At the r2SCAN+U+rVV10 level, CrF5 [C2/c, monoclinic] shows a magnetic polarization J of 0.16 T.
At the DFT-r2SCAN level, Nb2Co3Ge [P6_3/mmc, hexagonal] shows a magnetic polarization J of 0.91 T and a P(EF) of -17 %.